Computed values

Task: estimate the HSE06 result for HfNi4Li [F-43m, No. 216].
Answer: lowest optical phonon at the zone centre (negative if imaginary) 119.0 cm⁻¹